[PET-OMat, harmonic, on a structure that the potential relaxed and DFT didn't] NiY2SrO5 in P21/c, monoclinic: upper-to-lower edge frequency ratio of the lowest phonon band gap (machine-learning potential, 1 if no gap) = 1, EZP (ML potential) = 52.5 meV/atom, vibrational entropy at 298 K from a machine-learning potential = 213.3 J/(mol K)
[r²SCAN+rVV10] La4AsTe7 in P-4m2: energy above the hull (EAH) = 12 meV/atom, cohesive energy (E_coh) = 4.73 eV per atom, DOS(EF) = 0.15 per eV per atom, bare linear specific-heat coefficient γb = 4.2 mJ/(mol K²), ρ_calc = 6.83 g cm⁻³, spin-orbit-corrected formation energy per atom = -1.598 eV per atom